formula  space group  functional  result
Ti5InBi2  I4/mcm  r2SCAN  field gradient Vzz (In) 4.94 ×10²¹ V/m²; field gradient's asymmetry (In) 0.00; quadrupole coupling size (In) 92.2 MHz; highest NQR line (In) 15.4 MHz; field gradient Vzz (Bi) 30.9 ×10²¹ V/m²; field gradient's asymmetry (Bi) 0.49
C19H15NO3S  P-1, no. 2  r2SCAN+rVV10  field gradient Vzz (N) -3.63 ×10²¹ V/m²; field gradient's asymmetry (N) 0.73; quadrupole coupling size (N) 1.79 MHz; highest NQR line (N) 1.67 MHz; field gradient Vzz (S) -28.7 ×10²¹ V/m²; field gradient's asymmetry (S) 0.59
Li2Tl2GeTe4  Fmm2, no. 42  r2SCAN+rVV10  field gradient Vzz (Ge) -0.93 ×10²¹ V/m²; field gradient's asymmetry (Ge) 0.90; quadrupole coupling size (Ge) 4.39 MHz; highest NQR line (Ge) 0.681 MHz
Sc13In2  P-1, no. 2  r2SCAN  field gradient Vzz (In) -3.59 ×10²¹ V/m²; field gradient's asymmetry (In) 0.62; quadrupole coupling size (In) 67.0 MHz; highest NQR line (In) 10.8 MHz
LaTaNbIr2  I-4m2, no. 119  r2SCAN  field gradient Vzz (La) 4.80 ×10²¹ V/m²; field gradient's asymmetry (La) 0.00; quadrupole coupling size (La) 23.9 MHz; highest NQR line (La) 5.13 MHz; field gradient Vzz (Ta) 17.7 ×10²¹ V/m²; field gradient's asymmetry (Ta) 0.00
Sc2Pt9Ge  P4/mmm, no. 123  r2SCAN  field gradient Vzz (Sc) 0.12 ×10²¹ V/m²; field gradient's asymmetry (Sc) 0.00; quadrupole coupling size (Sc) 0.614 MHz; highest NQR line (Sc) 0.132 MHz; field gradient Vzz (Ge) 0.29 ×10²¹ V/m²; field gradient's asymmetry (Ge) 0.00
Sc4Ru2CuZn  R-3m  r2SCAN  field gradient Vzz (Ru) -0.26 ×10²¹ V/m²; field gradient's asymmetry (Ru) 0.00; quadrupole coupling size (Ru) 2.85 MHz; highest NQR line (Ru) 0.855 MHz; field gradient Vzz (Cu) 0.11 ×10²¹ V/m²; field gradient's asymmetry (Cu) 0.00
Ni4Ag2Si7  C2/m  r2SCAN  field gradient Vzz (Ag) 7.42 ×10²¹ V/m²; field gradient's asymmetry (Ag) 0.63
Sc3Ru4In  R-3m, no. 166  r2SCAN  field gradient Vzz (In) -0.87 ×10²¹ V/m²; field gradient's asymmetry (In) 0.00; quadrupole coupling size (In) 16.2 MHz; highest NQR line (In) 2.69 MHz
Ba4AgZn3  Pmm2, no. 25  r2SCAN  field gradient Vzz (Ag) -6.09 ×10²¹ V/m²; field gradient's asymmetry (Ag) 0.38
KAgZrTeSeS  P21/m, no. 11  r2SCAN+rVV10  field gradient Vzz (Se) 13.5 ×10²¹ V/m²; field gradient's asymmetry (Se) 0.47; field gradient Vzz (S) -1.73 ×10²¹ V/m²; field gradient's asymmetry (S) 0.05; quadrupole coupling size (S) 2.91 MHz; highest NQR line (S) 1.45 MHz
HfZrTiIr  Imm2, no. 44  r2SCAN  field gradient Vzz (Zr) 9.01 ×10²¹ V/m²; field gradient's asymmetry (Zr) 0.08